First-principles data

| formula | space group | theory | result |
|---|---|---|---|
| Al3 Pt1 Y2 | #166 | LDA | conventional cell volume (hexagonal axes) 331.8 Å³; number of atoms in the cell 18 |
| titanium monofluoride (TiF) | #166 | r2SCAN+D3(BJ)-ATM | conventional cell volume (hexagonal axes, 12 atoms) 156.1 Å³ |
| Ca2 Pd1 Se1 | #166 | r2SCAN | conventional cell volume (hexagonal axes) 310.2 Å³; number of formula units Z 3 |
| SrPbHfTiO6 | Pmm2 | PET-MAD-S 1.6 (machine-learned potential) | conventional cell volume 133.0 Å³; number of atoms in the cell 10 |